1. Fr2RbTlBr6 in Fm-3m: r²SCAN+SOC valence-band spin splitting Δ_v 0.00 meV, VB spin-splitting coefficient α 0.00 eV Å, spin splitting Δ_CB 0.00 meV, spin-splitting coefficient α_CB 0.00 eV Å
2. Pd8Si2Bi in C2/m: r²SCAN+SOC electronic density of states near the Fermi level (within about 0.4 eV) 0.376 states/eV per atom
3. YbCo3 in R-3m: r2SCAN meta-GGA total DOS at the Fermi energy calculated with SOC 1.45 per eV per atom
4. In2SiTe in I-42d, n-type carriers: HSE06+SOC 300 K Seebeck coefficient when doped to 1e+18 carriers per cubic centimeter -167 μV/K, 300 K Seebeck coefficient when doped to 1e+19 carriers per cubic centimeter -55 μV/K, 300 K Seebeck coefficient when doped to 1e+20 carriers per cubic centimeter -81 μV/K
5. Ta3B2S3 in P3m1: r²SCAN with the coupling to phonons linear specific heat coefficient at the r2SCAN level 5.10 mJ/(mol K²)
6. Cs2RuBr5Cl in I4mm: r2SCAN meta-GGA frequency of the highest optical mode at Γ in the computed cell 302.6 cm-1, highest spin magnetic moment among all atomic sites 1.481 μB
7. C12H10B2N2O2 in P2_1/c: HSE06 hybrid DFT calculated energy gap 4.09 eV
8. Ti2VSi2Ge in Cmmm: DFT (PBEsol) cell volume per atom 14.0 Å³ per atom